DFT results

1. Hf3NbV8 (R3m): r²SCAN ρλ along the worst axis 18.7 ×10⁻¹⁶ Ω m², charge-current spin polarization P_j 36 %
2. double perovskite Sr2InSbO6: HSE electronic dielectric constant 3.77, optical index n 1.94, birefringence Δn 0.007, sub-gap reflectivity R 0.102, electronic polarizability 15.3 Å³ per formula unit
3. BaGa2Ge2O8 (P2_1/c), point defect N_{O}, site 4e at 0.01 0.08 0.3: r2SCAN with HSE06 band edges ZPL for capture of a valence-band hole (initial charge state -1) 3.21 eV, relaxation energy for hole capture in charge state -1 1.10 eV, average vibrational quantum for hole capture by a center of charge -1 60 meV, HR factor S, lower limit (h⁺ capture, charge state -1) 18.4, classical barrier ΔE_b for non-radiative hole capture in the -1 charge state 1.01 eV, luminescence band maximum for radiative capture of a hole by the defect with charge -1 2.11 eV
4. AgMg2PuO6 (R3): r²SCAN NN Pu–O separation 2.00 Å, NN Mg–O separation 2.04 Å, NN Ag–O separation 2.27 Å